Simulation summary

We ran PET-OMAD-S (machine-learned potential) on Nb<sub>2</sub>S<sub>5</sub> [No. 139] and found that its volume of the conventional unit cell is 472.0 Å³, its number of formula units Z is 2 and its volume per atom is 33.71 Å³.
When YNi3Cu2 [P6/mmm] is calculated with HISS, the volume of the conventional unit cell is 82.66 Å³ and the number of formula units Z is 1.
When In3AlN4 [Pm] is calculated with DFT (PBE), the unit cell volume (8 atoms) is 116.7 Å³.
When ZrTa<sub>5</sub> [No. 65] is calculated with DFT (r2SCAN), the cell volume V is 224.9 Å³ and the number of formula units Z is 2.
When Pt<sub>4</sub>Sb<sub>3</sub>TeCl [No. 6] is calculated with DFT (r2SCAN), the volume of the conventional unit cell is 248.2 Å³ and the number of formula units Z is 1.
When Al2Se3 [P3m1] is calculated with DFT-LDA, the unit cell volume (5 atoms) is 110.0 Å³ and the volume per atom is 22.00 Å³.
When C<sub>7</sub>H<sub>6</sub>Bi<sub>2</sub> [No. 4] is calculated with rVV10, the cell volume (30 atoms) is 415.6 Å³ and the volume per atom is 13.85 Å³.
We ran r²SCAN+rVV10 on NaLiMgSiTe4 [Pc] and found that its cell volume is 515.7 Å³ and its number of formula units Z is 2.
We ran DFT (r2SCAN) on SiSnO<sub>4</sub> [No. 14] and found that its volume of the unit cell is 117.1 Å³ and its number of formula units Z is 2.
When Na<sub>2</sub>AlInH<sub>8</sub> [No. 38] is calculated with r²SCAN+D3(BJ)-ATM, the volume of the conventional unit cell is 327.7 Å³ and the number of formula units Z is 2.
We ran optB88-vdW on HfTiWSi<sub>6</sub> [No. 3] and found that its unit-cell volume is 133.1 Å³ and its number of formula units Z is 1.
When NbWSe<sub>3</sub>Te [No. 156] is calculated with PBE+D3(BJ), the unit cell volume (Z = 1) is 128.9 Å³ and the volume per atom is 21.48 Å³.
We ran DFT (r2SCAN) on Zr<sub>5</sub>GaCd<sub>2</sub> [No. 140] and found that its cell volume (Z = 4) is 686.5 Å³ and its volume per atom is 21.45 Å³.
We ran SevenNet-l3i5 (machine-learned potential) on Nb<sub>2</sub>O<sub>5</sub> (niobium(V) oxide) [No. 139] and found that its conventional cell volume (14 atoms) is 275.4 Å³ and its volume per atom is 19.67 Å³.
When BaCo2O3 [Fdd2] is calculated with r²SCANh, the unit-cell volume (Z = 8) is 693.1 Å³.
We ran hybrid DFT (HSE06) on ScZr<sub>2</sub>HgN [No. 123] and found that its volume of the unit cell (Z = 1) is 88.19 Å³ and its volume per atom is 17.64 Å³.
We ran SevenNet-l3i5 (machine-learned potential) on wurtzite ZnO [P63mc] and found that its unit cell volume is 49.66 Å³ and its number of atoms in the cell is 4.
We ran DFT (PBEsol) on La<sub>2</sub>Ti<sub>2</sub>HfZrPt<sub>4</sub> [No. 21] and found that its unit cell volume is 429.8 Å³ and its number of atoms in the cell is 20.
When RuGe [No. 166] is calculated with DFT (r2SCAN), the unit cell volume (hexagonal axes, 12 atoms) is 192.2 Å³ and the volume per atom is 16.02 Å³.
We ran DFT (PBEsol) on Y4MnFe3Si4 [P-4m2] and found that its unit cell volume (Z = 1) is 207.2 Å³ and its volume per atom is 17.26 Å³.
We ran PBEsol+D3(BJ) on Al<sub>4</sub>P<sub>3</sub>As [No. 38] and found that its unit cell volume (16 atoms) is 329.7 Å³ and its volume per atom is 20.61 Å³.
When MgRu2Si [Cmcm] is calculated with DFT (r2SCAN), the volume of the conventional unit cell is 226.7 Å³ and the number of atoms in the cell is 16.
When rhombohedral Hg₂AsBr [R3m, no. 160] is calculated with DFT (PBE), the unit cell volume (hexagonal axes) is 410.8 Å³ and the number of formula units Z is 3.
When ScV<sub>3</sub>Ir<sub>12</sub> [No. 229] is calculated with DFT (PBEsol), the unit cell volume (32 atoms) is 445.9 Å³ and the volume per atom is 13.93 Å³.